DFT results

At the r²SCAN+U level, Sm2NiMnO6 [P21/c] shows a second-order elastic constant C11 of 295 GPa, a second-order elastic constant C12 of 151 GPa, a second-order elastic constant C13 of 131 GPa, a second-order elastic constant C22 of 246 GPa, a second-order elastic constant C23 of 125 GPa and a second-order elastic constant C33 of 324 GPa.
At the DFT-r2SCAN level, PbPt₂O₄ [P1̄] shows a second-order elastic constant C24 of 9.9 GPa, a second-order elastic constant C25 of 2.9 GPa, a second-order elastic constant C26 of -0.6 GPa, a second-order elastic constant C34 of 32.4 GPa, a second-order elastic constant C35 of -3.5 GPa and a second-order elastic constant C36 of 0.1 GPa.
At the DFT-r2SCAN level, HfNiRh₄Zn₂ [P4/mmm] shows a second-order elastic constant C11 of 336 GPa, a second-order elastic constant C12 of 114 GPa, a second-order elastic constant C13 of 163 GPa, a second-order elastic constant C33 of 292 GPa, a second-order elastic constant C44 of 113 GPa and a second-order elastic constant C66 of 65.0 GPa.
According to DFT-r2SCAN, BiSc2TeO8 [Cmmm] has a second-order elastic constant C44 of 79.0 GPa, a second-order elastic constant C55 of 85.5 GPa and a second-order elastic constant C66 of 36.8 GPa.
At the DFT-r2SCAN level, KHTeOF₄ [P2₁] shows a second-order elastic constant C44 of 4.9 GPa, a second-order elastic constant C55 of 10.5 GPa, a second-order elastic constant C66 of 8.8 GPa, a second-order elastic constant C15 of 3.5 GPa, a second-order elastic constant C25 of 1.6 GPa and a second-order elastic constant C35 of 4.0 GPa.
According to DFT-r2SCAN, ScCoIr₂B₂ [Cmmm] has a second-order elastic constant C11 of 480 GPa, a second-order elastic constant C12 of 131 GPa, a second-order elastic constant C13 of 187 GPa, a second-order elastic constant C22 of 426 GPa, a second-order elastic constant C23 of 208 GPa and a second-order elastic constant C33 of 410 GPa.
At the r²SCAN+U level, LaFeO2(O2) [P-1] shows a second-order elastic constant C44 of 48.7 GPa, a second-order elastic constant C55 of 62.1 GPa, a second-order elastic constant C66 of 35.4 GPa, a second-order elastic constant C14 of -11.8 GPa, a second-order elastic constant C15 of 1.2 GPa and a second-order elastic constant C16 of -18.3 GPa.
According to DFT-r2SCAN, CaPd₂Bi [Pmmn] (remark: elastically unstable) has a second-order elastic constant C44 of -0.6 GPa, a second-order elastic constant C55 of 19.2 GPa and a second-order elastic constant C66 of 27.7 GPa.
According to DFT-r2SCAN, BaPd₂BiAs [P2₁/m] has a second-order elastic constant C11 of 107 GPa, a second-order elastic constant C13 of 56.4 GPa, a second-order elastic constant C23 of 50.7 GPa and a second-order elastic constant C33 of 104 GPa.
At the DFT-r2SCAN level, Y₂Ru₂Ga [Immm] shows a second-order elastic constant C44 of 19.1 GPa, a second-order elastic constant C55 of 49.5 GPa and a second-order elastic constant C66 of 46.5 GPa.
According to DFT-r2SCAN, Sr2LaTaO6 [P21/c] has a second-order elastic constant C11 of 203 GPa, a second-order elastic constant C12 of 115 GPa, a second-order elastic constant C13 of 85.5 GPa, a second-order elastic constant C22 of 221 GPa, a second-order elastic constant C23 of 80.6 GPa and a second-order elastic constant C33 of 224 GPa.
According to DFT-r2SCAN, Y₆CSe₂S₃ [C2/m] has a second-order elastic constant C46 of -13.0 GPa.
At the r²SCAN+rVV10 level, Y₂Te₃ (yttrium(III) telluride) [C2/m] shows a second-order elastic constant C44 of 26.2 GPa, a second-order elastic constant C55 of 27.3 GPa, a second-order elastic constant C66 of 23.9 GPa, a second-order elastic constant C15 of -7.9 GPa, a second-order elastic constant C25 of 6.6 GPa and a second-order elastic constant C35 of -0.4 GPa.
At the DFT-r2SCAN level, La₃MgPd₁₂ [P4/mmm] shows a second-order elastic constant C11 of 166 GPa, a second-order elastic constant C12 of 96.9 GPa, a second-order elastic constant C13 of 102 GPa, a second-order elastic constant C33 of 164 GPa, a second-order elastic constant C44 of 50.4 GPa and a second-order elastic constant C66 of 45.9 GPa.
According to DFT-r2SCAN, Ca₂AgZn [P2₁/m] has a second-order elastic constant C44 of 23.0 GPa, a second-order elastic constant C55 of 12.4 GPa, a second-order elastic constant C66 of 19.1 GPa, a second-order elastic constant C15 of -0.6 GPa, a second-order elastic constant C25 of -1.3 GPa and a second-order elastic constant C35 of 4.3 GPa.
At the r²SCAN+rVV10 level, Ca₂Bi₃ [Immm] shows a second-order elastic constant C11 of 62.8 GPa, a second-order elastic constant C12 of 47.5 GPa, a second-order elastic constant C13 of 26.3 GPa, a second-order elastic constant C22 of 95.9 GPa, a second-order elastic constant C23 of 5.4 GPa and a second-order elastic constant C33 of 75.1 GPa.